Formula	Space group	System	Method	Remark	Result
triclinic Li3BP2O8	P-1	holes	HSE06 + SOC	The holes are so heavy that they may hop rather than move in bands, which the calculation assumes	S at carrier concentration 1e+18 cm⁻³ and T = 600 K 806 μV K⁻¹; S at carrier concentration 1e+19 cm⁻³ and T = 600 K 608 μV K⁻¹; S at carrier concentration 1e+20 cm⁻³ and T = 600 K 410 μV K⁻¹; S at carrier concentration 1e+21 cm⁻³ and T = 600 K 212 μV K⁻¹
monoclinic FeAs4	C2/m	holes	HSE06 + SOC	-	S at carrier concentration 1e+18 cm⁻³ and T = 600 K 495 μV K⁻¹; S at carrier concentration 1e+19 cm⁻³ and T = 600 K 303 μV K⁻¹; S at carrier concentration 1e+20 cm⁻³ and T = 600 K 134 μV K⁻¹; S at carrier concentration 1e+21 cm⁻³ and T = 600 K 40 μV K⁻¹
orthorhombic BaPtS2	Cmcm	electrons as charge carriers	r2SCAN + SOC	The undoped crystal's own electrons and holes change the coefficient by 10 μV/K or more up to 10¹⁸ per cm³ at 300 K, up to 10²⁰ at 600 K and up to 10²⁰ at 900 K, and the second set's often at heavier doping and lower temperature too. Those values hang on the gap, and on giving electrons and holes the same relaxation time. r2SCAN usually makes a gap too narrow. HSE06 gives these bands a gap of 0.92 eV	S at carrier concentration 1e+18 cm⁻³ and T = 600 K -28 μV K⁻¹; S at carrier concentration 1e+19 cm⁻³ and T = 600 K -88 μV K⁻¹; S at carrier concentration 1e+20 cm⁻³ and T = 600 K -248 μV K⁻¹; S at carrier concentration 1e+21 cm⁻³ and T = 600 K -117 μV K⁻¹
V2O5	Cmcm	holes	HSE06 + SOC	-	S at carrier concentration 1e+18 cm⁻³ and T = 600 K 845 μV K⁻¹; S at carrier concentration 1e+19 cm⁻³ and T = 600 K 646 μV K⁻¹; S at carrier concentration 1e+20 cm⁻³ and T = 600 K 448 μV K⁻¹; S at carrier concentration 1e+21 cm⁻³ and T = 600 K 248 μV K⁻¹
Ga4SiO8	C2/m	electrons	HSE06 + SOC	-	S at carrier concentration 1e+18 cm⁻³ and T = 600 K -440 μV K⁻¹; S at carrier concentration 1e+19 cm⁻³ and T = 600 K -246 μV K⁻¹; S at carrier concentration 1e+20 cm⁻³ and T = 600 K -89 μV K⁻¹
rhombohedral KBO2 (potassium metaborate)	R-3c	electrons as charge carriers	r2SCAN + SOC	-	S at carrier concentration 1e+18 cm⁻³ and T = 600 K -516 μV K⁻¹; S at carrier concentration 1e+19 cm⁻³ and T = 600 K -320 μV K⁻¹; S at carrier concentration 1e+20 cm⁻³ and T = 600 K -141 μV K⁻¹
rhombohedral TlBS2	R-3m	holes	r2SCAN + SOC	-	S at carrier concentration 1e+18 cm⁻³ and T = 600 K 768 μV K⁻¹; S at carrier concentration 1e+19 cm⁻³ and T = 600 K 569 μV K⁻¹; S at carrier concentration 1e+20 cm⁻³ and T = 600 K 371 μV K⁻¹; S at carrier concentration 1e+21 cm⁻³ and T = 600 K 172 μV K⁻¹
Ag3SbS4	I-42m	electrons	r2SCAN + SOC	The undoped crystal's own electrons and holes change the coefficient by 10 μV/K or more up to 10¹⁸ per cm³ at 600 K and up to 10¹⁹ at 900 K, and the second set's often at heavier doping and lower temperature too. Those values hang on the gap, and on giving electrons and holes the same relaxation time. r2SCAN usually makes a gap too narrow. HSE06 gives these bands a gap of 1.16 eV	S at carrier concentration 1e+18 cm⁻³ and T = 600 K -305 μV K⁻¹; S at carrier concentration 1e+19 cm⁻³ and T = 600 K -156 μV K⁻¹; S at carrier concentration 1e+20 cm⁻³ and T = 600 K -65 μV K⁻¹
cubic BN (boron nitride)	F-43m	holes	HSE06 + SOC	-	S at carrier concentration 1e+18 cm⁻³ and T = 600 K 677 μV K⁻¹; S at carrier concentration 1e+19 cm⁻³ and T = 600 K 479 μV K⁻¹; S at carrier concentration 1e+20 cm⁻³ and T = 600 K 284 μV K⁻¹; S at carrier concentration 1e+21 cm⁻³ and T = 600 K 112 μV K⁻¹
orthorhombic Al2SeO6	Pnnm	holes	HSE06 + SOC	-	S at carrier concentration 1e+18 cm⁻³ and T = 600 K 670 μV K⁻¹; S at carrier concentration 1e+19 cm⁻³ and T = 600 K 472 μV K⁻¹; S at carrier concentration 1e+20 cm⁻³ and T = 600 K 277 μV K⁻¹; S at carrier concentration 1e+21 cm⁻³ and T = 600 K 107 μV K⁻¹